At the r2SCAN level, the vacancy-Be pair (V_Ga–Be_Ga) in beta-Ga2O3 in C2/m (remark: Be_Ga–v_Ga(-4) may not be converged; Be_Ga–v_Ga can rearrange into a lower defect; v_Ga can rearrange into a lower defect) shows a binding energy Eb for Be_Ga⁻ + V_Ga³⁻ -> (Be_Ga-V_Ga)⁴⁻ (> 0 is attractive) of -0.85 eV.

According to r2SCAN, Nb on Zr's site next to Si on Zr's site in monoclinic ZrO2 in P21/c (remark: some electrons of Si_Zr(-2) may be the host's own) has a binding energy Eb for Nb_Zr⁻ + Si_Zr²⁻ -> (Nb_Zr-Si_Zr)³⁻ (> 0 is attractive) of -0.14 eV.